Computed values

formula; symmetry; functional; result
MoCr2MnAl2; P4mm, tetragonal; r2SCAN; "imaginary dielectric function ε2 (interband only) at 0.5 eV 33; imaginary dielectric function ε2 (interband only) at 0.75 eV 29; imaginary dielectric function ε2 (interband only) at 1 eV 21; imaginary dielectric function ε2 (interband only) at 1.25 eV 22; imaginary dielectric function ε2 (interband only) at 1.5 eV 22; imaginary dielectric function ε2 (interband only) at 2 eV 25"
Sc3CuGa2; P-3m1, trigonal; r2SCAN; "imaginary dielectric function ε2 (interband only) at 3 eV 14; imaginary dielectric function ε2 (interband only) at 5 eV 9.2"
Y2NbMnSi2; P-4m2, tetragonal; r2SCAN; "imaginary dielectric function ε2 (interband only) at 0.5 eV 36; imaginary dielectric function ε2 (interband only) at 0.75 eV 45; imaginary dielectric function ε2 (interband only) at 1 eV 32; imaginary dielectric function ε2 (interband only) at 1.25 eV 21; imaginary dielectric function ε2 (interband only) at 1.5 eV 17; imaginary dielectric function ε2 (interband only) at 2 eV 16"
La2MgPd3Sb4; P-4m2, tetragonal; r2SCAN; "imaginary dielectric function ε2 (interband only) at 0.5 eV 27; imaginary dielectric function ε2 (interband only) at 0.75 eV 18; imaginary dielectric function ε2 (interband only) at 1 eV 16; imaginary dielectric function ε2 (interband only) at 1.25 eV 16; imaginary dielectric function ε2 (interband only) at 1.5 eV 18; imaginary dielectric function ε2 (interband only) at 2 eV 17"
Y4Se3S; Cmmm, orthorhombic; r2SCAN; "imaginary dielectric function ε2 (interband only) at 0.5 eV 35; imaginary dielectric function ε2 (interband only) at 0.75 eV 38; imaginary dielectric function ε2 (interband only) at 1 eV 33; imaginary dielectric function ε2 (interband only) at 1.25 eV 18; imaginary dielectric function ε2 (interband only) at 1.5 eV 10; imaginary dielectric function ε2 (interband only) at 2 eV 4.7"
Ti3CP; Cmcm, orthorhombic; r2SCAN; "imaginary dielectric function ε2 (interband only) at 0.5 eV 38; imaginary dielectric function ε2 (interband only) at 0.75 eV 36; imaginary dielectric function ε2 (interband only) at 1 eV 35; imaginary dielectric function ε2 (interband only) at 1.25 eV 31; imaginary dielectric function ε2 (interband only) at 1.5 eV 27; imaginary dielectric function ε2 (interband only) at 2 eV 19"
Sc8Ag; I4/mmm, tetragonal; r2SCAN; "imaginary dielectric function ε2 (interband only) at 0.5 eV 54; imaginary dielectric function ε2 (interband only) at 0.75 eV 43; imaginary dielectric function ε2 (interband only) at 1 eV 30; imaginary dielectric function ε2 (interband only) at 1.25 eV 22; imaginary dielectric function ε2 (interband only) at 1.5 eV 19; imaginary dielectric function ε2 (interband only) at 2 eV 13"
ScTi3Sn2N2; P3m1, trigonal; r2SCAN; "imaginary dielectric function ε2 (interband only) at 3 eV 12; imaginary dielectric function ε2 (interband only) at 5 eV 9.9"
Nb13Ru3; Amm2, orthorhombic; r2SCAN; "imaginary dielectric function ε2 (interband only) at 3 eV 19; imaginary dielectric function ε2 (interband only) at 5 eV 16"
Sn3Te2Se; P-3m1; r2SCAN+rVV10; "imaginary dielectric function ε2 (interband only) at 3 eV 17; imaginary dielectric function ε2 (interband only) at 5 eV 2.6"
Pt4Cu7Au; P-3m1, trigonal; r2SCAN; "imaginary dielectric function ε2 (interband only) at 3 eV 9.6; imaginary dielectric function ε2 (interband only) at 5 eV 5.1"
Ca8MgPd2; C2/m; r2SCAN; "imaginary dielectric function ε2 (interband only) at 0.5 eV 86; imaginary dielectric function ε2 (interband only) at 0.75 eV 51; imaginary dielectric function ε2 (interband only) at 1 eV 31; imaginary dielectric function ε2 (interband only) at 1.25 eV 18; imaginary dielectric function ε2 (interband only) at 1.5 eV 12; imaginary dielectric function ε2 (interband only) at 2 eV 5.6"
Ca3Y3MgSe8; R-3m, rhombohedral; r2SCAN+rVV10; "imaginary dielectric function ε2 (interband only) at 0.5 eV 0.11; imaginary dielectric function ε2 (interband only) at 0.75 eV 0.03; imaginary dielectric function ε2 (interband only) at 1 eV 0.01; imaginary dielectric function ε2 (interband only) at 1.25 eV 0.23; imaginary dielectric function ε2 (interband only) at 1.5 eV 0.74; imaginary dielectric function ε2 (interband only) at 2 eV 0.13"
LaPdHg; P-62m; r2SCAN; "imaginary dielectric function ε2 (interband only) at 3 eV 13; imaginary dielectric function ε2 (interband only) at 5 eV 7.1"
4H-Cu; P63/mmc, hexagonal; r2SCAN; "imaginary dielectric function ε2 (interband only) at 0.5 eV 3.0; imaginary dielectric function ε2 (interband only) at 0.75 eV 2.0; imaginary dielectric function ε2 (interband only) at 1 eV 2.2; imaginary dielectric function ε2 (interband only) at 1.25 eV 2.7; imaginary dielectric function ε2 (interband only) at 1.5 eV 12; imaginary dielectric function ε2 (interband only) at 2 eV 12"
Zr2NbRu; P4/mmm, tetragonal; r2SCAN; "imaginary dielectric function ε2 (interband only) at 3 eV 19; imaginary dielectric function ε2 (interband only) at 5 eV 13"